Simulation summary

r2SCAN predicts that Zn11In3 [Immm] has an average partial charge on zinc by Bader partitioning of -0.08 e and an average partial charge on indium by Bader partitioning of 0.28 e.
r2SCAN gives Na6SeO6 [R-3] an average partial charge on sodium by Bader partitioning of 0.85 e, an average partial charge on selenium by Bader partitioning of 2.70 e and an average partial charge on oxygen by Bader partitioning of -1.30 e.
r2SCAN+rVV10 predicts that triclinic C$_{6}$H$_{7}$CdI$_{2}$NO [P$\bar{1}$] has an average partial charge on nitrogen by Bader partitioning of -0.77 e, an average partial charge on hydrogen by Bader partitioning of 0.09 e, an average partial charge on cadmium by Bader partitioning of 1.01 e, an average partial charge on carbon by Bader partitioning of 0.15 e, an average partial charge on oxygen by Bader partitioning of -0.72 e and an average partial charge on iodine by Bader partitioning of -0.51 e.
r2SCAN predicts that orthorhombic Sc$_{2}$Se$_{2}$S [Immm] has an average partial charge on scandium by Bader partitioning of 1.83 e, an average partial charge on selenium by Bader partitioning of -1.18 e and an average partial charge on sulfur by Bader partitioning of -1.30 e.